{"compound": "LiBiOCl₂", "space_group": "P4/nmm", "method": "r²SCAN+rVV10", "total magnetic moment [μB/formula unit]": 0.00}
{"compound": "HfTi₅Cr₆Ge₆", "space_group": "P2₁/m", "method": "r2SCAN meta-GGA", "net moment [μB per formula unit]": 0.00}
{"compound": "CaFe₂Si₂N", "space_group": "I4/mmm", "method": "MS2", "remark": "another spin order may be lower", "total magnetic moment per formula unit [μB]": 3.00}
{"compound": "Ta₂VCo₂₀B₆", "space_group": "Fm3̄m", "method": "r2SCAN meta-GGA", "magnetic moment per formula unit [μB]": 22.05}
{"compound": "Ba3PdO4", "space_group": "Pmmm", "method": "r²SCAN+rVV10", "magnetic moment per formula unit [μB]": 0.00}
{"compound": "BeAl₂C₂", "space_group": "P6₃/mmc", "method": "r2SCAN meta-GGA", "total magnetic moment per formula unit [μB]": 0.00}
{"compound": "HgGa₄As₄Se", "space_group": "Cm", "method": "r2SCAN meta-GGA", "net magnetic moment [μB per formula unit]": 0.00}
{"compound": "Cu₂B₃PS₄", "space_group": "P1", "method": "DFT (PBE)", "net moment [μB per formula unit]": 0.00}
{"compound": "CoMn₂ReO₆", "space_group": "P1̄", "method": "r²SCAN+U", "net magnetic moment per formula unit [μB]": 2.0}
{"compound": "inverse Heusler Mn2CoGe", "space_group": "F-43m", "method": "DFT (PBEsol)", "remark": "doubtful", "net moment per formula unit [μB]": 3.00}
{"compound": "Sc6TiV3Ag2", "space_group": "I4mm", "method": "DFT (PBEsol)", "remark": "not the ground state; doubtful", "magnetic moment [μB per formula unit]": 6.99}
{"compound": "WCrN₂", "space_group": "P3m1", "method": "DFT (PBE)", "remark": "another spin order may be lower", "magnetic moment [μB/formula unit]": 1.83}